DFT results

r2SCAN-L predicts that marcasite-type OsAs₂ has a cell volume V of 104.3 Å³ and a number of atoms in the cell of 6.
r2SCAN meta-GGA predicts that ThSiO4 [I41/a] has a volume of the unit cell of 289.2 Å³ and a number of atoms in the cell of 24.
MACE-MPA-0+D3(BJ) (machine-learned potential) predicts that willemite-II Si₃N₄ has a conventional cell volume of 268.2 Å³ and a number of atoms in the cell of 28.
r2SCAN meta-GGA gives tetragonal Fe₃Pt intermetallic [P4/mbm] a cell volume of 105.0 Å³, a number of atoms in the cell of 8 and a volume per atom of 13.12 Å³.